{"compound": "KLiTaNbSe6", "space_group": "R3", "method": "SevenNet-0+D3(BJ) (machine-learned potential)", "unit-cell volume (hexagonal axes, 30 atoms) [Å³]": 726.0}
{"compound": "AgNaC2", "space_group": "P42/mmc", "method": "r2SCAN", "cell volume [Å³]": 174.3, "number of atoms in the cell": 8, "volume per atom [Å³]": 21.79}
{"compound": "GeSeS3", "space_group": "C2221", "method": "r2SCAN+rVV10", "unit cell volume (Z = 4) [Å³]": 514.0}
{"compound": "calcium ferrite-type Al2CaO4", "space_group": "Pnma", "method": "r2SCAN", "unit cell volume (28 atoms) [Å³]": 263.5, "volume per atom [Å³]": 9.410}
{"compound": "CdLa2SiO6", "space_group": "R-3", "method": "r2SCAN", "unit-cell volume (hexagonal axes, 30 atoms) [Å³]": 369.8}
{"compound": "Ni7Li", "space_group": "Fm-3m", "method": "PET-OMat-S (machine-learned potential)", "unit-cell volume [Å³]": 342.5, "number of atoms in the cell": 32}
{"compound": "LiRbO", "space_group": "Cmce", "method": "r2SCAN", "cell volume V (24 atoms) [Å³]": 391.7}
{"compound": "Cs2P2S6", "space_group": "Immm", "method": "r2SCAN", "volume of the conventional unit cell [Å³]": 632.0, "number of atoms in the cell": 20, "volume per atom [Å³]": 31.60}